Simulation summary

Within r²SCAN, TiNi4Pt [F-43m] is found to have a hull distance of 48 meV per atom, a cohesive energy per atom of 5.23 eV atom⁻¹, a N(E_F) of 0.71 per eV per atom, an unrenormalised electronic heat capacity coefficient of 9.96 mJ/(mol K²), a D_calc of 11.05 g/cm3 and a formation energy E_f calculated with spin–orbit coupling (SOC) of -0.394 eV atom⁻¹. Within r²SCAN, CoPtZn2 [P4/mmm] is found to have a hull distance of 74 meV per atom, a cohesive energy per atom of 3.65 eV atom⁻¹, a N(E_F) of 0.29 per eV per atom, an unrenormalised electronic heat capacity coefficient of 2.68 mJ/(mol K²), a D_calc of 12 g/cm3 and a formation energy E_f calculated with spin–orbit coupling (SOC) of -0.295 eV atom⁻¹.